Computed values

Compound & Symmetry & Case & Method & Remark & Result \\
\hline
rhombohedral RbIn$_2$BiI$_6$ & R3, No. 146 & - & HISS & - & lowest Γ-point phonon frequency excluding acoustic modes (imaginary reported as negative) 23.19 1/cm \\
tetragonal NbVAu$_2$ & P4/mmm, No. 123 & (110) biaxial strain, ε$_∥$ = +1.5%, ε$_⊥$ = 0 & r2SCAN & - & lowest Γ-point phonon frequency excluding acoustic modes (imaginary reported as negative) 66.62 1/cm \\
tetragonal AuCu$_2$Ag & P4/mmm, No. 123 & - & EAM (force field) & - & lowest Γ-point phonon frequency excluding acoustic modes (imaginary reported as negative) 91.71 1/cm \\
monoclinic HfTaPt$_{10}$ & C2/m, No. 12 & under biaxial strain of -2% in the (001) plane & CHGNet 0.3.0 (machine-learned potential) & - & lowest Γ-point phonon frequency excluding acoustic modes (imaginary reported as negative) 37.44 1/cm \\
VSe & P63/mmc & - & HSE06 & not the ground state & lowest Γ-point phonon frequency excluding acoustic modes (imaginary reported as negative) 157.8 1/cm \\
orthorhombic LiInS & Cmcm, No. 63 & - & PET-MAD-S 1.6 (machine-learned potential) & - & lowest Γ-point phonon frequency excluding acoustic modes (imaginary reported as negative) 50.08 1/cm \\
Lu3ScSe3O4 & Amm2 & on the lattice of Lu3ScS3O4 & PBEsol & - & lowest Γ-point phonon frequency excluding acoustic modes (imaginary reported as negative) 51.56 1/cm \\
monoclinic calcium pyrovanadate (Ca$_2$V$_2$O$_7$) & C2/m, No. 12 & - & PET-OMat-S (machine-learned potential) & - & lowest Γ-point phonon frequency excluding acoustic modes (imaginary reported as negative) 112.1 1/cm \\
tetragonal tungsten digermanide (WGe$_2$) & I4/mmm, No. 139 & (001) biaxial strain, ε$_∥$ = +2%, ε$_⊥$ = 0 & r2SCAN & - & lowest Γ-point phonon frequency excluding acoustic modes (imaginary reported as negative) 147.8 1/cm \\
orthorhombic Zn$_2$SeTe & Pmmn, No. 59 & - & PBEsol & - & lowest Γ-point phonon frequency excluding acoustic modes (imaginary reported as negative) -61.54 1/cm \\
orthorhombic CuSn$_5$ & Cmmm, No. 65 & at the lattice parameters of AgSn$_5$ & PBEsol & - & lowest Γ-point phonon frequency excluding acoustic modes (imaginary reported as negative) -62.65 1/cm \\
α-cristobalite SiO2 & P41212 & +2% biaxial strain in the (100) plane & r2SCAN & - & lowest Γ-point phonon frequency excluding acoustic modes (imaginary reported as negative) 36.84 1/cm \\
rhombohedral WV$_2$C$_2$ & R$\bar{3}$m, No. 166 & - & HSE06 & - & lowest Γ-point phonon frequency excluding acoustic modes (imaginary reported as negative) 156.3 1/cm \\
Cu2SiO3 & Cmc21 & - & PET-OMAD-S (machine-learned potential) & doubtful & lowest Γ-point phonon frequency excluding acoustic modes (imaginary reported as negative) 30.61 1/cm \\
orthorhombic Ti$_6$Cd$_2$Cu & Fmmm, No. 69 & uniaxial ε_[010] = +2.25%, ε$_⊥$ = 0 & PBEsol & - & lowest Γ-point phonon frequency excluding acoustic modes (imaginary reported as negative) 82.32 1/cm \\
orthorhombic Ti$_3$SeS & Cmcm, No. 63 & - & GFN1-xTB (tight binding) & - & lowest Γ-point phonon frequency excluding acoustic modes (imaginary reported as negative) 30.62 1/cm \\
tetragonal Hf$_4$IrAu & P4/mmm, No. 123 & +3% uniaxial deformation along [001] & r2SCAN & - & lowest Γ-point phonon frequency excluding acoustic modes (imaginary reported as negative) 62.54 1/cm \\
Sc2Ag3 & I4/mmm & at 10 GPa & HSE06 & - & lowest Γ-point phonon frequency excluding acoustic modes (imaginary reported as negative) 107.6 1/cm \\
tetragonal CaNiSb$_2$ & P4/nmm, No. 129 & - & SevenNet-0 (machine-learned potential) & - & lowest Γ-point phonon frequency excluding acoustic modes (imaginary reported as negative) -58.08 1/cm \\
YLuAl2O6 & R-3 & on the lattice of YScAl2O6 & PBEsol & - & lowest Γ-point phonon frequency excluding acoustic modes (imaginary reported as negative) 97.00 1/cm; one-third of the trace of the high-frequency dielectric tensor 3.650; directionally averaged long-wavelength refractive index 1.911; n$_e$ − n$_o$ -0.023 \\
rhombohedral Ag$_5$In & R32, No. 155 & - & PBEsol & - & lowest Γ-point phonon frequency excluding acoustic modes (imaginary reported as negative) 70.31 1/cm \\
orthorhombic Ca$_2$Au$_4$ZnGaIn$_2$ & C222, No. 21 & - & r2SCAN & - & lowest Γ-point phonon frequency excluding acoustic modes (imaginary reported as negative) 34.95 1/cm \\
Ga2Al4N5P & P3m1 & +2.25% biaxial strain in the (11-20) plane, other dimensions held & r2SCAN & - & lowest Γ-point phonon frequency excluding acoustic modes (imaginary reported as negative) 76.10 1/cm \\
Bi1 Ga1 O6 W1 & P312 & - & PBEsol & - & lowest Γ-point phonon frequency excluding acoustic modes (imaginary reported as negative) -36.00 1/cm; one-third of the trace of the high-frequency dielectric tensor 6.529; directionally averaged long-wavelength refractive index 2.555 \\
Sc2B & P-3m1 & - & r²SCAN+D3(BJ) & - & lowest Γ-point phonon frequency excluding acoustic modes (imaginary reported as negative) 196.1 1/cm \\
orthorhombic Sr$_2$Cu$_3$O$_5$ & Cmmm, No. 65 & - & r2SCAN & - & lowest Γ-point phonon frequency excluding acoustic modes (imaginary reported as negative) 63.39 1/cm \\
epsilon-molybdic oxide & - & - & rVV10 & - & lowest Γ-point phonon frequency excluding acoustic modes (imaginary reported as negative) 92.09 1/cm \\
tetragonal CaPtAgGe$_2$ & I$\bar{4}$m2, No. 119 & - & SevenNet-0 (machine-learned potential) & - & lowest Γ-point phonon frequency excluding acoustic modes (imaginary reported as negative) -31.86 1/cm \\
monoclinic Be$_2$Br$_3$I & Cm, No. 8 & - & HSE06+D3 & - & lowest Γ-point phonon frequency excluding acoustic modes (imaginary reported as negative) 32.92 1/cm \\
Ra2YMoO6 & Fm-3m & +1.5% biaxial strain in the (001) plane, other dimensions held & PBEsol & - & lowest Γ-point phonon frequency excluding acoustic modes (imaginary reported as negative) 78.52 1/cm \\
orthorhombic ScAl$_3$N$_4$ & Amm2, No. 38 & - & r2SCAN & - & lowest Γ-point phonon frequency excluding acoustic modes (imaginary reported as negative) 180.1 1/cm; Tr(κ$_L$)/3 at 300 K 84.99 W m⁻¹ K⁻¹; mean κ$_{lat}$ of the monoisotopic crystal at T = 300 K 85.05 W m⁻¹ K⁻¹ \\
trigonal carborundum (SiC) & P3m1, No. 156 & (11$\bar{2}$0) biaxial strain, ε$_∥$ = +3%, ε$_⊥$ = 0 & GFN1-xTB (tight binding) & - & lowest Γ-point phonon frequency excluding acoustic modes (imaginary reported as negative) 144.7 1/cm \\